{"formula": "RuAl2", "sg": "Fddd, no. 70", "case": "-2% biaxial strain parallel to (001)", "xc": "HSE12", "calculated smallest direct gap [eV]": 1.990}